DFT results

Within r²SCAN, 2H delafossite AlAuO2 is found to have a density of 9.55 g/cm³, an energy above competing phases of 15 meV/atom and a cohesive energy of 5.26 eV/atom. Cu2Mn (No. 71) was studied in PBEsol, where its density equals 8.402 g/cm³, its mean distance to the nearest neighbour equals 2.525 Å, its lattice constant a equals 2.740 Å, its lattice constant b equals 3.377 Å, its lattice constant c equals 7.777 Å and its mean distance from the Mn site to its 12 nearest neighbours equals 2.578 Å.